Calculated properties

Crystal	Symmetry	Functional	Quasiparticle weight at valence top	Quasiparticle weight at conduction bottom
CrCuO₂	R3̄m	GW (G₀W₀@r2SCAN)	0.68	0.71
InZn₃CuS₅	P1	GW (G₀W₀@r2SCAN)	0.71	0.79